Formula & Space group & Method & Result \\
\hline
Zr3Au2 & P4/mmm & r2SCAN meta-GGA & interband ε2 (0.5 eV) 107; interband ε2 (0.75 eV) 64; interband ε2 (1 eV) 36; interband ε2 (1.25 eV) 30; interband ε2 (1.5 eV) 23; interband ε2 (2 eV) 15 \\
Pt$_{2}$B & Fm-3m, no. 225 & r2SCAN meta-GGA & interband ε2 (3 eV) 13; interband ε2 (5 eV) 10 \\
Y$_{5}$Cu$_{2}$Te & I4/mcm, no. 140 & r2SCAN meta-GGA & interband ε2 (0.5 eV) 64; interband ε2 (0.75 eV) 46; interband ε2 (1 eV) 38; interband ε2 (1.25 eV) 26; interband ε2 (1.5 eV) 19; interband ε2 (2 eV) 14 \\
SrNi$_{2}$Sb$_{2}$ & P4/nmm, no. 129 & r2SCAN meta-GGA & interband ε2 (0.5 eV) 54; interband ε2 (0.75 eV) 38; interband ε2 (1 eV) 23; interband ε2 (1.25 eV) 15; interband ε2 (1.5 eV) 11; interband ε2 (2 eV) 8.2 \\
SrPd$_{2}$P$_{4}$ & Fddd, no. 70 & r2SCAN meta-GGA & interband ε2 (3 eV) 9.5; interband ε2 (5 eV) 7.6 \\
Ca$_{2}$Cu$_{3}$ZnP$_{4}$ & P-4m2, no. 115 & r2SCAN meta-GGA & interband ε2 (0.5 eV) 5.3; interband ε2 (0.75 eV) 6.3; interband ε2 (1 eV) 6.6; interband ε2 (1.25 eV) 5.9; interband ε2 (1.5 eV) 5.4; interband ε2 (2 eV) 5.9 \\
EuRu$_{2}$Si$_{2}$ & I4/mmm, no. 139 & r2SCAN meta-GGA & interband ε2 (0.5 eV) 44; interband ε2 (0.75 eV) 37; interband ε2 (1 eV) 31; interband ε2 (1.25 eV) 21; interband ε2 (1.5 eV) 13; interband ε2 (2 eV) 15 \\
Ti$_{4}$PdCu & Cmmm, no. 65 & r2SCAN meta-GGA & interband ε2 (3 eV) 11; interband ε2 (5 eV) 8.0 \\
Ta$_{2}$Se$_{2}$S & P2$_{1}$/m, no. 11 & r2SCAN meta-GGA & interband ε2 (0.5 eV) 34; interband ε2 (0.75 eV) 23; interband ε2 (1 eV) 18; interband ε2 (1.25 eV) 11; interband ε2 (1.5 eV) 7.9; interband ε2 (2 eV) 7.3 \\
Ca4ZnIn3 & P4/mmm & r2SCAN meta-GGA & interband ε2 (0.5 eV) 45; interband ε2 (0.75 eV) 13; interband ε2 (1 eV) 9.6; interband ε2 (1.25 eV) 15; interband ε2 (1.5 eV) 14; interband ε2 (2 eV) 11 \\
SrCa$_{2}$N & R-3m, no. 166 & r2SCAN+rVV10 & interband ε2 (0.5 eV) 3.8; interband ε2 (0.75 eV) 6.1; interband ε2 (1 eV) 14; interband ε2 (1.25 eV) 16; interband ε2 (1.5 eV) 14; interband ε2 (2 eV) 5.9 \\
Pd2Cu3Au & P4/mmm & r2SCAN meta-GGA & interband ε2 (3 eV) 9.8; interband ε2 (5 eV) 5.1 \\